DFT results

At the optB88-vdW level, BaCa2LaCu (P4/mmm, no. 123) shows a density of states within about 0.2 eV of the Fermi level of 1.211 states/eV per atom.

According to HSE, Ni7Cu2 (C2/m, no. 12) (in the Pd7Cu2 lattice) (remark: doubtful: the cell isn't fully relaxed) has a density of states within about 0.2 eV of the Fermi level of 0.328 states/eV per atom, a spin polarisation near the Fermi level of -17.64 % and a largest spin moment on one atom of 1.026 μB.

At the HSE12s level, Sc2PdSb3 (P-4m2) (remark: doubtful) shows a density of states within about 0.2 eV of the Fermi level of 0.454 states/eV per atom.

At the HSE level, CdY2Ag (P4/mmm) shows a density of states within about 0.2 eV of the Fermi level of 0.601 states/eV per atom and a mean Fermi velocity of 5.093 10⁵ m/s.

At the r²SCAN level, the ordered W0.75Mo0.25 (100) surface (I4/mmm, no. 139) (slab thickness = 11.1 Å) shows a density of states within about 0.2 eV of the Fermi level of 0.666 states/eV per atom.

According to rVV10, TiAg2 (Cmmm) (on the lattice of TiRu2) has a density of states within about 0.2 eV of the Fermi level of 0.859 states/eV per atom, a spin polarisation near the Fermi level of 17.38 % and a largest spin moment on one atom of 0.910 μB.

At the r2SCAN+rVV10 level, Ca2HfZrSbP3 (Pm) shows a density of states within about 0.2 eV of the Fermi level of 0.141 states/eV per atom.

At the r2SCAN+D3(BJ) level, ScZr3 (Pmm2, no. 25) (in the YZr3 lattice) (remark: doubtful: the average over energy may be far from the value at the Fermi level itself, and can even change the other way) shows a density of states within about 0.2 eV of the Fermi level of 0.884 states/eV per atom and a mean Fermi velocity of 2.630 10⁵ m/s.